| compound | space group | theory | remark | excess enthalpy over a mechanical mixture of Fdd2 SnSe<sub>2</sub> and Fdd2 HfSe<sub>2</sub> [meV atom⁻¹] |
|---|---|---|---|---|
| HfSn<sub>5</sub>Se<sub>12</sub> | C2, monoclinic | r²SCAN | doubtful: the cell and its end members may not have kept one structure | 50.87 |